DFT results

compound & space group & case & functional & optical gap (lowest bright exciton) [eV] \\
\hline
AsCoO$_{4}$ & C2/m, no. 12 & at 6 GPa & G0W0+BSE & 2.694 \\